Computed values

Ta5Zn (space group Cmmm) by r2SCAN -> states at Fermi level with spin-orbit coupling 1.00 per eV per atom, cohesive energy with spin-orbit coupling 6.47 eV/atom
HZO (space group Pc), defect pair of Hf-site Y and Hf-site Ti (Y_Hf–Ti_Hf), atomically ordered alloy by HSE06 -> net spin moment (charge 0) 1 μB, net spin moment (charge -1) 0 μB, net spin moment (charge -2) 1 μB, net spin moment (charge -3) 2 μB